First-principles data

According to r²SCAN+rVV10 with HSE06 band edges, 1L TiS3 supported on Cu(100) (remark: the sheet didn't stay whole; this method failed a lab check: a barrier's change between two contacts, against spectra) has an electron barrier of 0.304 eV and a hole barrier of 0.811 eV.
According to r²SCAN+rVV10, a 4H SiC(10-10)/hexagonal AlN(10-10) stack, coincidence cell 2 has a work of separation of 2.73 J/m², a shortest distance across of 1.79 Å and an interface dipole of 0.250 eV.
According to r2SCAN, La2Rh2Au (Cmmm) has an electron phonon coupling lambda of 0.66, a three lowest branches share of lambda of 47 %, a superconducting temperature of 1.6 K, a superconducting temperature anisotropic of 2.3 K, a superconducting temperature by McMillan's formula of 1.8 K and a superconducting temperature by Allen and Dynes formula of 1.8 K.
According to MACE-MPA-0 (machine-learned potential), Hf2SnBiSb2 (Cm) has a shear modulus (Hill average) of 40.14 GPa, a Young's modulus (Hill average) of 105.0 GPa, a highest zone-centre vibration of the computed cell of 184.6 cm⁻¹, an energy of mixing from Hf2SnSb3 and Hf2SnBi3 in the P-4m2 structure of 19.32 meV/atom, a Poisson's ratio (Hill average) of 0.308 and a longitudinal speed of sound in a polycrystal of 3.708 km/s.
According to r²SCAN+SOC, electrons in Ag2CdSnTe2Se2 (Fmm2) (remark: The undoped crystal's own electrons and holes change the coefficient by 10 μV/K or more up to 10¹⁸ per cm³ at 300 K, up to 10¹⁹ at 600 K and up to 10¹⁹ at 900 K, and the second set's often at heavier doping and lower temperature too. Those values hang on the gap, and on giving electrons and holes the same relaxation time. r2SCAN usually makes a gap too narrow. HSE06 gives these bands a gap of 0.35 eV) has a Seebeck coefficient at 600 K (doping 1e+18 per cm³) of -44 μV/K, a Seebeck coefficient at 600 K (doping 1e+19 per cm³) of -101 μV/K and a Seebeck coefficient at 600 K (doping 1e+20 per cm³) of -85 μV/K.
At the r²SCAN+rVV10 level, RbTlMnSe2 (C2/m) shows a nearest neighbours (Mn–Se) of 2.53 Å, a nearest neighbours (Tl–Se) of 2.91 Å and a nearest neighbours (Rb–Se) of 3.42 Å.
According to r2SCAN, Mg2PdPt6 (P42/mnm) has a permittivity at 633 nm (ε1) of -10 and a permittivity at 633 nm (ε2) of 33.
According to r2SCAN, Mg3RuPd2Sn3 (P-62m) has a states at Fermi level with spin-orbit coupling of 0.39 per eV per atom.